MgZnTeSe (space group R3m), T = 300 K; r²SCAN+rVV10; phononic part of the thermal conductivity: 14 W m-1 K-1; isotopically pure lattice thermal conductivity: 14 W m-1 K-1; lattice thermal conductivity at a grain size of 100 nm: 6.5 W m-1 K-1; phonon thermal diffusivity D_ph: 9.5 mm²/s; isochoric heat capacity Cv: 1.43 MJ/(m³ K); mode-heat-capacity-weighted average anharmonic linewidth as a percentage of frequency: 0.87
strontium calcium cobalt nitride (SrCaCoN2) (space group C2/m), T = 300 K; DFT (r2SCAN); phononic part of the thermal conductivity: 6.7 W m-1 K-1; isotopically pure lattice thermal conductivity: 6.7 W m-1 K-1; lattice thermal conductivity at a grain size of 100 nm: 4.5 W m-1 K-1; phonon thermal diffusivity D_ph: 3.3 mm²/s; isochoric heat capacity Cv: 2.04 MJ/(m³ K); mode-heat-capacity-weighted average anharmonic linewidth as a percentage of frequency: 2.1
hafnium titanium platinum antimonide (HfTi2Pt4Sb4) (space group I-42m), T = 300 K; DFT (r2SCAN); phononic part of the thermal conductivity: 9.7 W m-1 K-1; isotopically pure lattice thermal conductivity: 9.8 W m-1 K-1; lattice thermal conductivity at a grain size of 100 nm: 4.5 W m-1 K-1; phonon thermal diffusivity D_ph: 5.4 mm²/s; isochoric heat capacity Cv: 1.80 MJ/(m³ K); mode-heat-capacity-weighted average anharmonic linewidth as a percentage of frequency: 0.49
strontium calcium tin selenide (Sr2CaSnSe4) (space group P2/m), T = 600 K; r²SCAN+rVV10; phononic part of the thermal conductivity for heat flow along the crystallographic a axis: 1.2 W m-1 K-1; LTC along the b-axis: 1.4 W m-1 K-1; c-axis phonon thermal conductivity k_ph: 1.2 W m-1 K-1
strontium rhodium ruthenium oxide (SrRhRuO6) (space group P312), T = 300 K; DFT (r2SCAN); phononic part of the thermal conductivity: 5.6 W m-1 K-1; isotopically pure lattice thermal conductivity: 5.6 W m-1 K-1; lattice thermal conductivity at a grain size of 100 nm: 4.3 W m-1 K-1; phonon thermal diffusivity D_ph: 2.4 mm²/s; isochoric heat capacity Cv: 2.32 MJ/(m³ K); mode-heat-capacity-weighted average anharmonic linewidth as a percentage of frequency: 1.8
BaGaAlTe4 (space group P4/nbm), at 600 K; r²SCAN+rVV10; phononic part of the thermal conductivity: 0.91 W m-1 K-1; isotopically pure lattice thermal conductivity: 0.92 W m-1 K-1; lattice thermal conductivity at a grain size of 100 nm: 0.71 W m-1 K-1; phonon thermal diffusivity D_ph: 0.77 mm²/s; isochoric heat capacity Cv: 1.18 MJ/(m³ K); mode-heat-capacity-weighted average anharmonic linewidth as a percentage of frequency: 2.9
strontium niobium nitride (Sr5NbN5) (space group Pbcm), T = 300 K; DFT (r2SCAN); phononic part of the thermal conductivity: 2.6 W m-1 K-1; isotopically pure lattice thermal conductivity: 2.6 W m-1 K-1; lattice thermal conductivity at a grain size of 100 nm: 2.0 W m-1 K-1; phonon thermal diffusivity D_ph: 1.4 mm²/s; isochoric heat capacity Cv: 1.84 MJ/(m³ K); mode-heat-capacity-weighted average anharmonic linewidth as a percentage of frequency: 2.7
cesium selenide (Cs2Se3) (space group Cmc21), T = 300 K; r²SCAN+rVV10; phononic part of the thermal conductivity for heat flow along the crystallographic a axis: 0.57 W m-1 K-1; LTC along the b-axis: 0.60 W m-1 K-1; c-axis phonon thermal conductivity k_ph: 0.47 W m-1 K-1